Simulation summary

| formula | space group | functional | standard entropy at 298.15 K [J/(mol K)] |
|---|---|---|---|
| K3Cu3As2 | R-3m | PBEsol | 330.64 |